First-principles data

crystal & space group & system & functional & surface electron affinity [eV] \\
\hline
ZnIn$_2$SnSb$_4$ & I-42m, no. 121 & (100) facet, 6.4 Å film & LDA & 4.66 \\
MnSn$_4$Te$_5$ & I4, no. 79 & (130) facet, Te termination above MnSn$_4$Te$_3$, from the bulk band edges & r2SCAN+rVV10 & 3.88 \\
Ca$_2$AlSbO$_6$ & P2$_1$/c, no. 14 & (001) facet, 2 O termination above AlSb, from the bulk band edges & HSE & 2.28 \\
SrCaSn & F-43m, no. 216 & (110) facet, 13.6 Å film & TASK & 1.96 \\